{"formula": "orthorhombic YZnTe2", "sg": "Amm2", "xc": "r2SCAN+rVV10", "worst-axis ρ_0λ [×10⁻¹⁶ Ω m²]": 451}
{"formula": "monoclinic PuBr4 (plutonium tetrabromide)", "sg": "C2/m", "xc": "r2SCAN+rVV10", "unsigned on-site spin magnetic moment (Pu, w/ SOC) [μ_B]": 3.83, "total spin magnetic moment with spin-orbit coupling [μB per formula unit]": 3.88}